| compound | functional | E_F (T = 300 K) [eV] | acceptor ionisation energy [eV] | log10 of the solubility limit in cm⁻³ | chemical-potential supersaturation [eV] |
|---|---|---|---|---|---|
| 10^17 cm⁻³ Ag-doped ZnO from growth at 900 °C and anion share 1 | r²SCAN | 0.339 | 0.533 | 18.62 | -0.450 |